Calculations on neutral Va_In (site 2 of 4) in In4N3P (P3m1) (32 atoms per supercell, pure elements as reference) with r2SCAN+SOC yield an E_f of 5.27 eV.
Calculations on neutral Va_Sn in Sn2Pb2S3Te (P-1) (32 atoms per supercell, pure elements as reference) with DFT (LDA) (remark: doubtful: it includes the strain energy of another functional's geometry) yield an E_f of 1.12 eV.
With DFT-PBEsol, we obtain for a neutral Ga vacancy (site 5 of 5) in SrAg3Ga9 (P-1) (26-atom cell, from the pure elements) an E_f of 0.45 eV.
Calculations on neutral Va_O in Sn2La4O (P21/m) (28 atoms per supercell, pure elements as reference) with SevenNet-0 (machine-learned potential) yield an E_f of 6.09 eV.
Calculations on a neutral Mn vacancy in Ta2Mn (I4/mmm) (27-atom cell, Ta-rich) with DFT (r2SCAN) yield an E_f of 1.89 eV.
Calculations on a neutral Nb vacancy in NbIr3 (Pm-3m) (Nb-rich) with DFT (r2SCAN) yield an E_f of 4.61 eV.
Calculations on neutral Va_C in ZrHfC2 (R-3m) (C-rich) with DFT (r2SCAN) yield an E_f of 1.41 eV.
With DFT (r2SCAN), we obtain for neutral Va_La in Zn2Pt2La3Ge4 (Immm) (Wyckoff position 4j (0.5, 0, 0.36), La-rich limit) an E_f of 4.40 eV.
With MACE-MPA-0 (machine-learned potential), we obtain for neutral Va_Cl in AcKCl4 (P4/mmm) (24 atoms per supercell, pure elements as reference) an E_f of 3.77 eV.
Calculations on neutral Va_Sr in InSr3O (Pm-3m) (40 atoms per supercell, pure elements as reference) with hybrid DFT (HSE06) (remark: doubtful: it includes the strain energy of another functional's geometry) yield an E_f of 1.82 eV.
Calculations on neutral Va_O (site 2 of 2) in ZnC4H4O4 (C2) (52 atoms per supercell, pure elements as reference) with DFT (LDA) (remark: doubtful: it includes the strain energy of another functional's geometry) yield an E_f of 4.99 eV.
With r2SCAN+SOC, we obtain for neutral Al_Pt (next to 6 Al and 2 Cu) in Al3CuPt2 (P-4m2) (24 atoms per supercell, pure elements as reference) (remark: doubtful: it includes the strain energy of another functional's geometry) an E_f of 2.47 eV.
Calculations on neutral In_i in InLa4Te3 (I4/mmm) (32 atoms per supercell, pure elements as reference) with PET-OMAD-S (machine-learned potential) yield an E_f of 1.76 eV.
With r2SCAN+D4, we obtain for neutral As_Cu in Cu2Rb3CsAs2 (Pm) (32 atoms per supercell, pure elements as reference) an E_f of -0.01 eV.
Calculations on neutral Ge_Pt (site 2 of 5) in Pt12Mg3Ge (P4/mmm) (32 atoms per supercell, pure elements as reference) with DFT (r2SCAN) yield an E_f of 0.80 eV.
With DFT-PBEsol, we obtain for a neutral Y vacancy in YCu6Ge2 (P4/mmm) (36-atom cell, from the pure elements) an E_f of 4.09 eV.
Calculations on neutral Va_O in antiperovskite SnSr3O (Pm-3m) (O-rich) with r2SCAN+rVV10 yield an E_f of 7.13 eV.
With DFT (r2SCAN), we obtain for neutral Va_Se in InAsSe (Pnma) (Se-rich) an E_f of 1.81 eV.
With DFT-PBEsol, we obtain for neutral Va_Fe (next to 2 Fe, 6 Ni and 4 Pt) in Ni5Pt3Fe4 (Pm) (24 atoms per supercell, pure elements as reference) an E_f of 1.65 eV.
With r2SCAN+D4, we obtain for neutral Cu_i in Cu2BeCl4 (I-42m) (35 atoms per supercell, pure elements as reference) (remark: doubtful: it includes the strain energy of another functional's geometry) an E_f of 2.79 eV.
With HSE06+D3, we obtain for neutral Va_S in Mo3Po2S4 (Cmcm) (S-rich) an E_f of 3.33 eV.
Calculations on neutral Va_Ba in InZnIrBa (R3m) (32 atoms per supercell, pure elements as reference) with MACE-MPA-0 (machine-learned potential) yield an E_f of 2.14 eV.
Calculations on neutral Va_N in Y3MgN (Pm-3m) (40 atoms per supercell, pure elements as reference) with hybrid DFT (HSE06) (remark: doubtful: it includes the strain energy of another functional's geometry) yield an E_f of 3.91 eV.
Calculations on neutral Va_P in CuSrP (P-6m2) (24 atoms per supercell, pure elements as reference) with r2SCAN+SOC yield an E_f of 3.77 eV.